{"formula": "PbFCl-type BaFCl", "xc": "DFT (PBE)", "unit cell volume [Å³]": 143.9, "number of formula units Z": 2, "volume per atom [Å³]": 23.98}
{"formula": "ordered Bi2Se0.5S2.5", "sg": "P21/m", "xc": "vdW-DF-cx", "unit cell volume [Å³]": 499.5, "number of atoms in the cell": 20}